Calculated properties

optPBE-vdW gives TaVN2 (Pmm2) a volume of the unit cell (4 atoms) of 39.85 Å³.
DFT (r2SCAN) predicts that LiCa5Cd5Sn (Imm2) has a volume of the unit cell (Z = 2) of 632.2 Å³.
PET-OMat-S (machine-learned potential) gives Y3GaN4 (P3m1) a volume of the unit cell of 133.1 Å³, a number of atoms in the cell of 8 and a volume per atom of 16.64 Å³.
MACE-MPA-0 (machine-learned potential) predicts that face-centered cubic Zr has a volume of the unit cell of 93.27 Å³ and a number of atoms in the cell of 4.
PET-OMat-S (machine-learned potential) predicts that ferroelectric LiNbO3 (R3c) has a volume of the unit cell (hexagonal axes) of 331.7 Å³, a number of formula units Z of 6 and a volume per atom of 11.06 Å³.
DFT-PBEsol predicts that FeIr3 (P6_3/mmc) (remark: not the ground state) has a volume of the unit cell (Z = 2) of 107.1 Å³.
HSEsol+SOC gives MgCuGa (P-62m) a volume of the unit cell of 143.1 Å³, a number of atoms in the cell of 9 and a volume per atom of 15.90 Å³.
DFT (r2SCAN) predicts that MgTlCl3 (Pm-3m) has a volume of the unit cell of 122.3 Å³, a number of atoms in the cell of 5 and a volume per atom of 24.47 Å³.
DFT (r2SCAN) gives YHfB4 (Pmmm) a volume of the unit cell of 65.76 Å³ and a number of atoms in the cell of 6.
SevenNet-0 (machine-learned potential) gives HgGeO3 (C2/m) (remark: doubtful: it relaxed to a cell whose proportions differ from the given one's by over 8%) a volume of the unit cell (20 atoms) of 259.3 Å³.
DFT (r2SCAN) gives KAlTe2 (I4/mcm) a volume of the unit cell of 524.2 Å³ and a number of formula units Z of 4.
DFT (LDA) predicts that cubic Mg2Sn has a volume of the unit cell of 301.2 Å³, a number of formula units Z of 4 and a volume per atom of 25.10 Å³.
r2SCAN+rVV10 predicts that Hg3OCl (I2_13) has a volume of the unit cell of 900.0 Å³ and a number of formula units Z of 8.
LAK gives ScIrCoGa (F-43m) a volume of the unit cell of 234.7 Å³, a number of formula units Z of 4 and a volume per atom of 14.67 Å³.
DFT (r2SCAN) gives LaRh6As4 (P-6m2) a volume of the unit cell of 175.1 Å³ and a number of atoms in the cell of 11.
PET-OMAD-S (machine-learned potential) gives Ba3Mg4La (P4/mmm) a volume of the unit cell (Z = 1) of 291.8 Å³.
DFT (LDA) gives Mg2Hg3ZnTe6 (Cm) a volume of the unit cell (Z = 2) of 768.5 Å³.
SevenNet-0 (machine-learned potential) gives Cs2AlInC4O12 (P-1) a volume of the unit cell (20 atoms) of 299.8 Å³.
hybrid DFT (HSE06) gives CsSnBiBr6 (P312) a volume of the unit cell (9 atoms) of 406.1 Å³.
DFT (LDA) gives ZrS2O6 (P-3m1) a volume of the unit cell (Z = 1) of 127.9 Å³ and a volume per atom of 14.21 Å³.
DFT (r2SCAN) predicts that Be35MoSe36 (Cm) has a volume of the unit cell (Z = 2) of 2586 Å³.
rVV10 gives Ti2PdS6 (P-1) a volume of the unit cell (9 atoms) of 178.5 Å³ and a volume per atom of 19.83 Å³.
DFT (r2SCAN) predicts that Cs2MoNaF6 (Fm-3m) has a volume of the unit cell of 689.4 Å³, a number of atoms in the cell of 40 and a volume per atom of 17.23 Å³.
r2SCAN-L predicts that Pb3CGe2 (I-4m2) has a volume of the unit cell of 332.4 Å³, a number of atoms in the cell of 12 and a volume per atom of 27.70 Å³.